Simulation summary

According to derived from perturbation theory for the dielectric response (r²SCAN), CsUVO6 (P21/c, no. 14) has a largest principal refractive index of 2.04 and a maximum principal value of the vanadium Born effective charge tensor of 5.81 e.
At the derived from perturbation theory for the dielectric response (r²SCAN) level, HfTe6Cl6 (Pbcm, no. 57) shows a largest principal refractive index of 3.16 and a maximum principal value of the hafnium Born effective charge tensor of 6.40 e.